First-principles data

compound  space group  case  expt.  theory  remark  result
tetragonal Ba2IrAgN  P4/mmm  -  -  r2SCAN  -  lattice constant a 5.808 Å; unit-cell parameter c 3.772 Å
orthorhombic Sr2GaAsTe5  Cmc21  -  -  HSE06  -  calculated direct band gap 1.51 eV; calculated band gap with SOC 1.10 eV; calculated minimum direct band gap with spin-orbit coupling 1.32 eV
tetragonal La4AgGa  P4/mcc  neutral vacant La site (VLa), 24-site supercell  -  OFR2  -  DOS within ~0.4 eV of EF 1.252 states/eV per atom
rhombohedral SrCaF4  R-3m  vacant Ca site (VCa)  -  r²SCAN with HSE06 band edges  further charges may be stable  luminescence band width at 300 K for capture of an electron by the defect with charge -1 1.01 eV
orthorhombic ScRhIrZn  Pmmm  -  -  r2SCAN  -  electric field gradient Vzz at Zn -1.65 ×10²¹ V/m²; Zn-site field-gradient asymmetry parameter 0.18; size of the Zn NMR quadrupolar coupling CQ 4.87 MHz; maximum zinc nuclear quadrupole resonance (NQR) frequency 1.45 MHz
3R-AgInO2  -  (11-20)-plane biaxial strain: -0.8%  -  r²SCAN-L  -  strain energy 1.779 meV per atom; average in-plane normal stress (+ tensile, − compressive) -1.988 GPa
amorphous Ta35Te65 oxide  -  -  -  r²SCAN+rVV10  a learned potential made the glass  density 6.18 g/cm³
Ba2Ag3ZnIn4  P-4m2  -  -  r2SCAN  -  unscreened Drude ħω_p 4.44 eV; lowest bare plasma energy over all polarisations 3.08 eV; lowest plasmon energy ħω_pl 9.51 eV; plasmonic figure of merit −ε′/ε″ at 633 nm 0.82; solar-weighted absorptance of an optically thick sample 34 %; light transmittance τv of a 10 nm layer 36 %
LiF(100)/SnO(001) heterostructure  -  -  -  r²SCAN+rVV10 with HSE06 band edges  -  VBO (LiF relative to SnO) -5.11 eV; CBO (LiF relative to SnO) 6.50 eV
rhombohedral PtBr3  R-3  -  density 6.504 g/cm³  r²SCAN+rVV10  -  shear modulus μ 14.1 GPa; Young modulus 35.4 GPa; Poisson coefficient 0.25; density 6.72 g/cm³; K 23.6 GPa; elastic anisotropy (universal index) 0.28
cubic Cs2TlGaCl6  Fm-3m  -  -  r²SCAN+rVV10  -  maximum chlorine nuclear quadrupole resonance (NQR) frequency 13.4 MHz
CaSnTeO6  P312  holes  -  r²SCAN with spin–orbit coupling  The holes are so heavy that they may hop rather than move in bands, which the calculation assumes  (PF/τ)_max (300 K) 14 ×10¹⁰ W/(m K² s); (PF/τ)_max (600 K) 18 ×10¹⁰ W/(m K² s); (PF/τ)_max (900 K) 19 ×10¹⁰ W/(m K² s)
monoclinic SrCa2IrO6  P21/c  -  -  r2SCAN  -  size of the Ca NMR quadrupolar coupling CQ 3.12 MHz; maximum calcium nuclear quadrupole resonance (NQR) frequency 0.603 MHz
pyrochlore La2Sn2O7  -  -  -  r2SCAN  -  volume 14 Å^3/atom
hexagonal Ta2PtGa3  P63/mmc  -  -  r2SCAN  -  electric field gradient Vzz at Ta -7.74 ×10²¹ V/m²; Ta-site field-gradient asymmetry parameter 0.00; size of the Ta NMR quadrupolar coupling CQ 593 MHz; maximum tantalum nuclear quadrupole resonance (NQR) frequency 127 MHz; electric field gradient Vzz at Ga -4.07 ×10²¹ V/m²; Ga-site field-gradient asymmetry parameter 0.88
cubic Tm2Mn2O7  Fd-3m  -  -  r2SCAN  -  incompressibility 223 GPa
tetragonal K2AgOI  P4/mmm  -  -  PBEsol  without LO-TO splitting  highest Γ-point phonon frequency 576 cm^-1
Amm2 BaTiO3(010) on P61 In2Se3(10-10)  -  -  -  r²SCAN+rVV10 with HSE06 band edges  -  VBO (BaTiO3 relative to In2Se3) -1.90 eV; CBO (BaTiO3 relative to In2Se3) -0.25 eV
trigonal TaNb3In2C2  P3m1  -  -  r2SCAN  metallic, and in good metals electrons carry most of the heat  B/G 1.63; vl 5.78 km/s; transverse sound velocity 3.36 km/s; average sound velocity 3.72 km/s; θ_Debye 442 K; κL,min 1.1 W/m·K
trigonal K2TeO3  P321  -  -  r²SCAN+D3(BJ)  -  hole effective mass (harmonic mean over directions) 2.774 m_0
tetragonal Ag2InGaTe4  I-42m  -  -  r²SCAN+D3(BJ)-ATM  doubtful: the gap is so narrow that the bands may be inverted  me* 0.04 m_0
tetragonal Pd7Ge2Sb  I4/mmm  -  -  r2SCAN  -  Fermi-level density of states g(EF) in the presence of SOC 0.37 per eV per atom
orthorhombic Ce2Pb3Bi3  Pmmm  -  -  r²SCAN+rVV10  -  PDOS(EF) of cerium 5d orbitals per eV per atom of Ce 0.45; PDOS(EF) of cerium 4f orbitals per eV per atom of Ce 0.89; PDOS(EF) of lead 6s orbitals per eV per atom of Pb 0.066; PDOS(EF) of lead 6p orbitals per eV per atom of Pb 0.48; PDOS(EF) of bismuth 6s orbitals per eV per atom of Bi 0.042; PDOS(EF) of bismuth 6p orbitals per eV per atom of Bi 0.40
chlormanganokalite (K4MnCl6)  -  -  -  HSE06  -  calculated VBM–CBM gap 5.3 eV